Calculations on BaFe2O4 (Ama2) with r2SCAN+U yield a unit cell volume of 456.1 Å³ and a number of formula units Z of 4.

Calculations on FeNb4Te4 (Ibam) with r2SCAN+rVV10 yield a unit cell volume (Z = 4) of 940.3 Å³.